{"compound": "Cm3PS2", "space_group": "Immm", "method": "r2SCAN", "total magnetization [μB per formula unit]": 0.00}
{"compound": "LiCm2RuO6", "space_group": "P21/c", "method": "r2SCAN", "total magnetization [μB per formula unit]": 11, "μ_0M_s [T]": 1.09}